Y5SiSe4 [I4/m, tetragonal] | MACE-MPA-0 (machine-learned potential) | volume of the conventional unit cell (20 atoms): 486.3 Å³